Calculated properties

crystal  space group  case  method  result
GeSnSr2Zn2  P-6m2, hexagonal  (11-20) facet, 4.5-Å-thick slab  r2SCAN+rVV10  surface electron affinity (EA) 2.82 eV
C10H9BrO2  P-1, triclinic  -  HSE06  computed E_g 2.81 eV
Pnma Ca2Sn(101) on R3m Ga3PO7(11-20)  -  -  r2SCAN+rVV10  d_min (film–substrate) 2.19 Å
GaInZr2  P4/mmm, tetragonal  -  r²SCAN  elastic stiffness C11 182 GPa; elastic stiffness C12 66.0 GPa; elastic stiffness C13 71.8 GPa; elastic stiffness C33 173 GPa; elastic stiffness C44 82.5 GPa; elastic stiffness C66 25.8 GPa